1. alpha-gold monoselenide: r²SCAN+D4 energy barrier for interlayer sliding 1.11 meV/Å²
2. TiTeSe [C2/m, #12]: r²SCAN+D4 energy barrier for interlayer sliding 3.06 meV/Å², sliding barrier ΔE_slide (larger value if there are two inequivalent gaps) 3.06 meV/Å²
3. Li2PbCl6 [R-3]: r²SCAN+rVV10 energy barrier for interlayer sliding 1.04 meV/Å², sliding barrier ΔE_slide (larger value if there are two inequivalent gaps) 1.04 meV/Å²
4. AsTeI [P3m1, #156]: r²SCAN+rVV10 energy barrier for interlayer sliding 2.00 meV/Å², sliding barrier ΔE_slide (larger value if there are two inequivalent gaps) 2.00 meV/Å²